DFT results

r²SCAN+rVV10 run on AlSiAsSe in P3m1 finished: heat capacity C_v at 50 K = 23.6 J/(mol K), heat capacity C_v at 100 K = 48.0 J/(mol K), heat capacity C_v at 200 K = 76.4 J/(mol K), heat capacity C_v at 298 K = 87.6 J/(mol K), heat capacity C_v at 600 K = 96.4 J/(mol K), heat capacity C_v at 1000 K = 98.4 J/(mol K)
r2SCAN run on Nd3Os4Ge13 in Pm-3n (remark: 4f levels left out) finished: hull distance = 66 meV/atom, density of states at the Fermi level = 0.42 per eV per atom, γ_bare = 19.6 mJ/(mol K²), density = 9.35 g/cm3, formation energy with SOC = -0.319 eV atom⁻¹
r2SCAN run on Mg3WRh4 in P4/mmm finished: hull distance = 99 meV/atom, atomisation energy per atom = 4.73 eV atom⁻¹, density of states at the Fermi level = 0.54 per eV per atom, γ_bare = 10.08 mJ/(mol K²), density = 9.48 g/cm3, formation energy with SOC = -0.371 eV atom⁻¹
PBEsol+DMFT run on Ni4CuAgAl6 in C2/m finished: electronic specific heat coefficient C_el/T = 8.50 mJ/(mol K²)
r2SCAN run on La2CuZn in P4/mmm finished: hull distance = 32 meV/atom, atomisation energy per atom = 3.52 eV atom⁻¹, density of states at the Fermi level = 1.05 per eV per atom, γ_bare = 9.88 mJ/(mol K²), density = 6.65 g/cm3
r2SCAN run on YHfPd6 in P4/mmm finished: hull distance = 0.0 meV/atom, atomisation energy per atom = 5.28 eV atom⁻¹, density of states at the Fermi level = 0.20 per eV per atom, γ_bare = 3.76 mJ/(mol K²), density = 11.44 g/cm3, formation energy with SOC = -0.896 eV atom⁻¹
r²SCAN, harmonic, at constant volume run on Ag2BeSnSe4 in I-4 finished: harmonic heat capacity C_V at 298 K (r2SCAN) = 185.6 J/(mol K)
PBEsol+DMFT run on RbRuS2 in C2/c, at 6 GPa finished: electronic specific heat coefficient C_el/T = 5.392 mJ/(mol K²)
r2SCAN run on Ge7Si9 in Pm finished: S_vib(50 K) = 29 J/(mol K), S_vib(100 K) = 104 J/(mol K), S_vib(200 K) = 259 J/(mol K), S_vib(298 K) = 386 J/(mol K), S_vib(600 K) = 640 J/(mol K), S_vib(1000 K) = 838 J/(mol K)
r²SCAN+rVV10 run on α-ZnC2O4·2H2O finished: S_vib(50 K) = 14 J/(mol K), S_vib(100 K) = 48 J/(mol K), S_vib(200 K) = 118 J/(mol K), S_vib(298 K) = 179 J/(mol K), S_vib(600 K) = 321 J/(mol K), S_vib(1000 K) = 450 J/(mol K)
PBEsol+DMFT run on Co5IrNi3 in P31m finished: electronic specific heat coefficient C_el/T = 120.24 mJ/(mol K²)
r²SCAN+DMFT at 600 K run on Ti4O3N in Pm-3m finished: magnetic-ion character at the poorer band edge in DMFT, set to 0 if gapless or if a wide band determines the gap = 0.00 %, electronic heat capacity coefficient by DMFT = 16 mJ/(mol K²)
r2SCAN run on Zr4CN3 in Cmmm finished: min. optical phonon freq. at Γ (imag. as negative) = 144.7 cm⁻¹, directionally averaged linear coefficient of thermal expansion (CTE) at 300 K = 6.113 10⁻⁶/K, thermodynamic Grüneisen parameter γ_th at 300 K = 1.764, heat capacity C_p at 300 K = 158.72 J/(mol K), absolute entropy at 298.15 K = 146.00 J/(mol K)
r2SCAN run on Sc3RhAl3Si2 in P-62m finished: hull distance = 0.0 meV/atom, atomisation energy per atom = 5.08 eV atom⁻¹, density of states at the Fermi level = 0.31 per eV per atom, γ_bare = 6.48 mJ/(mol K²), density = 4.08 g/cm3
r2SCAN run on MgIn in C2/m finished: hull distance = 31 meV/atom, atomisation energy per atom = 2.16 eV atom⁻¹, density of states at the Fermi level = 0.37 per eV per atom, γ_bare = 1.76 mJ/(mol K²), density = 4.98 g/cm3
PBEsol+DMFT run on molybdenum diarsenide (MoAs2) in Cmc21 finished: electronic specific heat coefficient C_el/T = 1.701 mJ/(mol K²)
r2SCAN run on Ir2HfGa in P4/mmm finished: hull distance = 63 meV/atom, atomisation energy per atom = 6.68 eV atom⁻¹, density of states at the Fermi level = 0.33 per eV per atom, γ_bare = 3.12 mJ/(mol K²), density = 16.84 g/cm3, formation energy with SOC = -0.800 eV atom⁻¹
r²SCAN, harmonic, at constant volume run on Ti4CuGa5 in P4/m finished: harmonic heat capacity C_V at 298 K (r2SCAN) = 232 J/(mol K)
PBEsol+DMFT run on CoNi2Se4 in C2/m, +0.5% biaxial strain parallel to (010) finished: electronic specific heat coefficient C_el/T = 13.538 mJ/(mol K²)
r2SCAN run on Ti3Pd4Sn2 in P-3m1 finished: hull distance = 51 meV/atom, atomisation energy per atom = 4.70 eV atom⁻¹, density of states at the Fermi level = 0.44 per eV per atom, γ_bare = 9.36 mJ/(mol K²), density = 8.96 g/cm3, formation energy with SOC = -0.585 eV atom⁻¹
PBEsol+DMFT run on Nb2Rh2In in I4/mmm finished: electronic specific heat coefficient C_el/T = 13.325 mJ/(mol K²)
r2SCAN run on antiperovskite Fe3SnN finished: hull distance = 152 meV/atom, atomisation energy per atom = 4.33 eV atom⁻¹, density of states at the Fermi level = 0.58 per eV per atom, γ_bare = 6.80 mJ/(mol K²), density = 8.32 g/cm3, formation energy with SOC = 0.079 eV atom⁻¹
PET-MAD, harmonic, at constant volume, on a structure that the potential relaxed and DFT didn't run on SrW5Si3 in Pmma finished: harmonic phonon heat capacity at 298 K calculated with a machine-learned potential = 207.9 J/(mol K)
r2SCAN run on LaCuInGa2 in Imm2 finished: hull distance = 12 meV/atom, atomisation energy per atom = 3.74 eV atom⁻¹, density of states at the Fermi level = 0.29 per eV per atom, γ_bare = 3.35 mJ/(mol K²), density = 7.35 g/cm3
r²SCAN+rVV10 run on Ca5Zn2Bi5 in C2/m finished: hull distance = 119 meV/atom, atomisation energy per atom = 2.97 eV atom⁻¹, density of states at the Fermi level = 0.35 per eV per atom, γ_bare = 10.0 mJ/(mol K²), density = 6.57 g/cm3, formation energy with SOC = -0.682 eV atom⁻¹
PET-OMAD-S (machine-learned potential) run on HfSH2 in R3m finished: min. optical phonon freq. at Γ (imag. as negative) = 277.7 cm⁻¹, directionally averaged linear coefficient of thermal expansion (CTE) at 300 K = -0.353 10⁻⁶/K, α_⊥c(300 K) = 0.113 10⁻⁶/K, c-axis coefficient of thermal expansion (CTE) at 300 K = -1.283 10⁻⁶/K, thermodynamic Grüneisen parameter γ_th at 300 K = -0.067, heat capacity C_p at 300 K = 54.08 J/(mol K)
PET-OMAD-S (machine-learned potential) run on rhombohedral BaTiO3 in R3m finished: min. optical phonon freq. at Γ (imag. as negative) = 164.3 cm⁻¹, directionally averaged linear coefficient of thermal expansion (CTE) at 300 K = 8.010 10⁻⁶/K, α_⊥c(300 K) = 9.416 10⁻⁶/K, c-axis coefficient of thermal expansion (CTE) at 300 K = 5.198 10⁻⁶/K, thermodynamic Grüneisen parameter γ_th at 300 K = 1.037, heat capacity C_p at 300 K = 102.50 J/(mol K); vs experiment: BaTiO3 (P4mm): linear thermal expansion coefficient 6.2 10⁻⁶/K (single crystal, along c, 277 to 293 K), heat capacity 101.4 J/(mol K) (ceramic, 295 K); BaTiO3 (phase not stated): linear thermal expansion coefficient 10 10⁻⁶/K (273 to 1273 K, mean linear); BaTiO3 (tetragonal perovskite, P4mm): Grüneisen parameter 1 (293 K); BaTiO3 (tetragonal, P4mm): linear thermal expansion coefficient 15.7 10⁻⁶/K (single crystal, in the basal plane, 293 K)
PBEsol+DMFT run on Ir2RhPt in Pmm2 finished: electronic specific heat coefficient C_el/T = 10.860 mJ/(mol K²)
r2SCAN run on ScMnRh2 in Fm-3m finished: hull distance = 14 meV/atom, atomisation energy per atom = 5.32 eV atom⁻¹, density of states at the Fermi level = 0.56 per eV per atom, γ_bare = 5.28 mJ/(mol K²), density = 8.34 g/cm3
PBEsol+DMFT run on BaRh2GaAs in I4mm finished: electronic specific heat coefficient C_el/T = 3.560 mJ/(mol K²)
r2SCAN run on TiFe4Pt in F-43m finished: hull distance = 84 meV/atom, atomisation energy per atom = 5.09 eV atom⁻¹, density of states at the Fermi level = 0.95 per eV per atom, γ_bare = 13.44 mJ/(mol K²), density = 9.92 g/cm3, formation energy with SOC = -0.250 eV atom⁻¹
r2SCAN run on Ti6NiGa2 in P-62m finished: hull distance = 0.0 meV/atom, atomisation energy per atom = 4.67 eV atom⁻¹, density of states at the Fermi level = 0.55 per eV per atom, γ_bare = 11.79 mJ/(mol K²), density = 5.60 g/cm3